DFT results

CaMnSiCO6 in R3 by HSE → volume of the unit cell (hexagonal axes, Z = 3) 365.6 Å³
orthorhombic RbSbF<sub>6</sub> (rubidium hexafluoroantimonate) in Cmcm by GGA-PBE → volume of the unit cell (32 atoms) 982.4 Å³
hexagonal Au2 Cu1 Sn3 in P6<sub>3</sub>22 by PET-MAD-S 1.6 (machine-learned potential) → volume of the unit cell 259.8 Å³, number of atoms in the cell 12, volume per atom 21.65 Å³
hexagonal Cs1 H4 Li1 Mg1 in P-6 by r²SCAN → volume of the unit cell (21 atoms) 365.4 Å³, volume per atom 17.40 Å³